DFT results

Cu₃IrLa₆O₁₆Sr₂ (space group C2/m, #12); r²SCAN; magnetic ordering temperature in the mean-field approximation: 379 K
GaH₅Sr (space group Pnma, #62); r²SCAN; electronic contribution to the dielectric constant: 3.67; optical refractive index: 1.92; birefringence: 0.066; R (below Eg): 0.099; clamped-ion polarisability: 9.90 Å³ per formula unit; highest longitudinal-optic (LO) polar mode frequency: 1933 1/cm
Br₄F₂NpRb₂ (space group C2/m, #12); r2SCAN+rVV10; ΔE to next VB (same spin): 0.00 eV
FeNiPt (space group Cm, #8); r²SCAN; electronic DOS at the Fermi energy: 0.70 per eV per atom